We ran GFN1-xTB (tight binding) on Zr3WSSe7 in Pm, #6 (remark: doubtful: it relaxed to a cell whose proportions differ from the given one's by over 8%) and found that its lowest q = 0 optical phonon frequency ν_opt (minus sign if imaginary) is 10.36 cm⁻¹. We ran PBEsol on ZrFe4Pd in F-43m and found that its lowest q = 0 optical phonon frequency ν_opt (minus sign if imaginary) is 144.3 cm⁻¹. We ran LDA on CuIn4AlTe8 in P-42m, #111 and found that its lowest q = 0 optical phonon frequency ν_opt (minus sign if imaginary) is 32.34 cm⁻¹. When MgZn2S2Te in Imm2, #44 is calculated with PBEsol, the lowest q = 0 optical phonon frequency ν_opt (minus sign if imaginary) is 54.20 cm⁻¹, the lattice thermal conductivity at 300 K, averaged over x, y and z is 8.209 W/(m K) and the average κ_L at 300 K (isotopically pure) is 8.518 W/(m K). We ran PBEsol on CaSb2SnO6 in R3, #146 and found that its lowest q = 0 optical phonon frequency ν_opt (minus sign if imaginary) is 66.01 cm⁻¹, its mean electronic dielectric constant ε_∞ is 4.481, its long-wavelength index of refraction (isotropic average) is 2.117 and its birefringence Δn (n_e − n_o) is -0.078. When SrPdH6 in R-3m (on the lattice of SrNiH6) is calculated with PBEsol, the lowest q = 0 optical phonon frequency ν_opt (minus sign if imaginary) is 113.7 cm⁻¹, the mean electronic dielectric constant ε_∞ is 6.992, the long-wavelength index of refraction (isotropic average) is 2.644 and the birefringence Δn (n_e − n_o) is 0.067. We ran r2SCAN on InPOTeSe2 in P1, #1 and found that its lowest q = 0 optical phonon frequency ν_opt (minus sign if imaginary) is 43.78 cm⁻¹, its mean electronic dielectric constant ε_∞ is 6.092 and its long-wavelength index of refraction (isotropic average) is 2.468. We ran PBEsol on indium orthotantalate in Pnc2, #30 and found that its lowest q = 0 optical phonon frequency ν_opt (minus sign if imaginary) is 112.8 cm⁻¹, its lattice thermal conductivity at 300 K, averaged over x, y and z is 9.125 W/(m K) and its average κ_L at 300 K (isotopically pure) is 9.130 W/(m K). We ran r2SCAN on Cd2Mg2S3Te in R3m and found that its lowest q = 0 optical phonon frequency ν_opt (minus sign if imaginary) is 26.24 cm⁻¹, its lattice thermal conductivity at 300 K, averaged over x, y and z is 4.691 W/(m K), its κ_lat ⊥ c at 300 K is 6.115 W/(m K) and its average κ_L at 300 K (isotopically pure) is 4.835 W/(m K). When Sr2MnSnO6 in I4/m (+2.4% biaxial strain in the (001) plane, other dimensions held) is calculated with r2SCAN, the lowest q = 0 optical phonon frequency ν_opt (minus sign if imaginary) is -72.46 cm⁻¹. We ran EAM (force field) on TiAg4Cu5 in P3m1, #156 and found that its lowest q = 0 optical phonon frequency ν_opt (minus sign if imaginary) is 26.16 cm⁻¹. We ran SevenNet-0 (machine-learned potential) on Gd3ScO in Pm-3m, #221 (at 1.5 GPa) (remark: not the ground state) and found that its lowest q = 0 optical phonon frequency ν_opt (minus sign if imaginary) is -150.0 cm⁻¹. When Sc2ZrN3 in Immm, #71 (-1.5% uniaxial strain along [010]) is calculated with PBEsol, the lowest q = 0 optical phonon frequency ν_opt (minus sign if imaginary) is 219.3 cm⁻¹. When kesterite copper zinc tin sulfide (+1.2% biaxial strain in the (001) plane) is calculated with PBEsol, the lowest q = 0 optical phonon frequency ν_opt (minus sign if imaginary) is 76.50 cm⁻¹, the lattice thermal conductivity at 300 K, averaged over x, y and z is 11.61 W/(m K), the κ_lat ⊥ c at 300 K is 11.78 W/(m K), the c-axis κ_lat at 300 K is 11.27 W/(m K) and the average κ_L at 300 K (isotopically pure) is 11.81 W/(m K). In experiments on unstrained Cu2ZnSnS4 (I-4), the thermal conductivity is 4.72 W/(m K) (300 K). When Cd2Ga2O5 in R3m, #160 (on the lattice of Cd2In2O5) is calculated with MACE-MPA-0 (machine-learned potential), the lowest q = 0 optical phonon frequency ν_opt (minus sign if imaginary) is -170.6 cm⁻¹. We ran PBEsol on molybdenum monoboride in I41/amd, #141 (+2.25% shear strain between [110] and [001]) and found that its lowest q = 0 optical phonon frequency ν_opt (minus sign if imaginary) is 162.7 cm⁻¹.